| Compound | Symmetry | Functional | Remark | Result |
|---|---|---|---|---|
| C6H15N3O9 | P21 | r²SCAN+rVV10 | - | unit-cell volume 523.4 Å³; number of formula units Z 2 |
| B2 Mo0.5W0.5 | Pm-3m | DFT-PBEsol | - | unit-cell volume (2 atoms) 31.05 Å³ |
| Li2Fe2PAs | P4mm | PET-OMat-S (machine-learned potential) | - | unit-cell volume 83.78 Å³; number of formula units Z 1 |
| Cd5Mg3S7Te | Cm | DFT-HSE06 | - | unit-cell volume 815.9 Å³; number of formula units Z 2 |
| Al3In2As5 | Imm2 | PET-MAD-S 1.6 (machine-learned potential) | - | unit-cell volume 499.0 Å³; number of formula units Z 2 |
| CuGaSiSe4 | I-4 | DFT-r2SCAN | - | unit-cell volume 325.7 Å³; number of atoms in the cell 14 |
| Ba5Zn6 | P-6m2 | DFT-PBEsol | - | unit-cell volume 320.2 Å³; number of formula units Z 1 |
| SrAgAs | P63/mmc | DFT-PBE | - | unit-cell volume (6 atoms) 154.6 Å³ |
| Ba3Sr2Nb4O15 | P3m1 | DFT-PBEsol | - | unit-cell volume (24 atoms) 328.9 Å³ |
| SbBN2 | P-4m2 | DFT-PBE | doubtful: it relaxed to a cell whose proportions differ from the given one's by over 8% | unit-cell volume (Z = 1) 43.79 Å³ |
| Ta2AgAl | I4/mmm | EAM (force field) | doubtful: it relaxed to a cell whose proportions differ from the given one's by over 8% | unit-cell volume (Z = 2) 140.3 Å³ |
| Co2Ni2CuPd3 | Pmm2 | EAM (force field) | - | unit-cell volume (Z = 1) 101.9 Å³; volume per atom 12.74 Å³ |
| Nb2SnWS4Se4 | Pmm2 | PBE+D3(BJ) | - | unit-cell volume 246.0 Å³; number of atoms in the cell 12 |
| PdCd2Al | Pm | DFT-PBEsol | - | unit-cell volume 146.0 Å³; number of atoms in the cell 8 |
| Hf2TaN | Cmmm | DFT-PBEsol | - | unit-cell volume 126.9 Å³; number of atoms in the cell 8; volume per atom 15.86 Å³ |
| Ga3As2Sb | P3m1 | DFT-PBE | - | unit-cell volume 155.8 Å³; number of atoms in the cell 6 |
| ordered Mg0.8Zn0.2S0.8Te0.2 | I-4 | DFT-HSE06 | - | unit-cell volume 478.3 Å³; number of atoms in the cell 20 |
| MgZn3O4 | I4/mmm | MACE-MPA-0 (machine-learned potential) | - | unit-cell volume 160.9 Å³; number of formula units Z 2 |
| BaNiO3-type BaTiS3 | - | SevenNet-0 (machine-learned potential) | - | unit-cell volume (10 atoms) 235.6 Å³; volume per atom 23.56 Å³ |
| La3Y2N | P63/mmc | DFT-r2SCAN | - | unit-cell volume (Z = 2) 341.5 Å³ |
| SrZn2AlSi | C2 | MACE-MPA-0 (machine-learned potential) | - | unit-cell volume 199.6 Å³; number of atoms in the cell 10 |
| KSrMnTaO6 | F-43m | r²SCAN+rVV10 | - | unit-cell volume (40 atoms) 465.6 Å³ |
| Sr3RhN3 | P63/m | r²SCAN+SOC | - | unit-cell volume 269.5 Å³; number of atoms in the cell 14 |
| GaCu2Zn | P4/mmm | DFT-PBE | - | unit-cell volume 53.59 Å³; number of atoms in the cell 4 |